DFT results

In3GaTa4O16 (C2) by DFT-HSE06 => volume of the unit cell 562.7 Å³, number of formula units Z 2
Co6Ni9Ga (P-6m2) by DFT-r2SCAN => volume of the unit cell 172.0 Å³, number of atoms in the cell 16
trigonal Zr₃SnCGe₃ (P3m1) by DFT-r2SCAN => volume of the unit cell (Z = 1) 167.2 Å³
CaLa2CoNi (Pm) by DFT-PBEsol => volume of the unit cell (5 atoms) 124.4 Å³